Task: estimate the PET-MAD (a learned potential that was trained on r2SCAN), at its own relaxed structure and not DFT's result for CsCl-type AgSc.
Answer: volume of the conventional unit cell (2 atoms) 40.08 Å³ and volume per atom 20.04 Å³